Calculated properties

When AuTlS₂ in P4/mbm is calculated with MACE-MPA-0 (machine-learned potential), the conventional cell volume is 217.3 Å³ and the number of formula units Z is 2. We ran r2SCAN0 on FrInO2 in I-42d and found that its unit cell volume is 344.8 Å³ and its number of atoms in the cell is 16.